[r2SCAN meta-GGA] YV2Si2 in I4/mmm: imaginary part of the interband dielectric function at 0.5 eV = 41, imaginary part of the interband dielectric function at 0.75 eV = 28, imaginary part of the interband dielectric function at 1 eV = 22, imaginary part of the interband dielectric function at 1.25 eV = 23, imaginary part of the interband dielectric function at 1.5 eV = 28, imaginary part of the interband dielectric function at 2 eV = 21
[HSE06 hybrid DFT] TiTaAl (10-10) in P6_3/mmc, hexagonal, 15.8-Å-thick slab: computed bandgap = 0.00 eV
[r2SCAN meta-GGA] Ti2SnO6 (10-12) in P-31m, trigonal: surface energy per unit area = 1.02 J/m2
[r2SCAN meta-GGA] WRu2Ir in Cmcm, orthorhombic: imaginary part of the interband dielectric function at 0.5 eV = 104, imaginary part of the interband dielectric function at 0.75 eV = 49, imaginary part of the interband dielectric function at 1 eV = 33, imaginary part of the interband dielectric function at 1.25 eV = 35, imaginary part of the interband dielectric function at 1.5 eV = 39, imaginary part of the interband dielectric function at 2 eV = 37
[r2SCAN+U] Ce3AmV4O16 in P-4m2: D(EF) = 0.47 per eV per atom
[r2SCAN meta-GGA] Ba2Mg4In3Al in P-4m2, tetragonal: resistivity–mean free path product along the worst axis = 22.1 ×10⁻¹⁶ Ω m²
[a model fitted to full electron-phonon transport (PBEsol, on bands fitted to HSE06's)] ottemannite Sn2S3 in Pnma, orthorhombic: optimised power factor S²σ for hole doping (directional mean, model calibrated on full matrix elements) = 4.5 μW/(cm K²)
[mBEEF] MoCu3 in Pmm2: density of electronic states g(E) within roughly 0.2 eV on either side of the Fermi level = 0.570 states/eV per atom, Fermi velocity averaged over the Fermi surface = 3.261 10⁵ m/s